| Formula | Symmetry | Functional | Result |
|---|---|---|---|
| K₂CaHgSb₂ | Ibam | r²SCAN+rVV10 | ΔE_hull 34 meV atom⁻¹; cohesive energy of the solid 2.41 eV per atom; density 4.51 g/cm^3; formation energy per atom including spin-orbit coupling -0.691 eV per atom |
| Sc₂MnAl₃ | P6₃/mmc | r²SCAN | average Bader volume of Sc 12.7 Å^3; average Bader volume of Mn 21.6 Å^3; average Bader volume of Al 19.8 Å^3 |